According to DFT-r2SCAN, magnesite (magnesium carbonate) has a volume of the unit cell (hexagonal axes, Z = 6) of 278.4 Å³.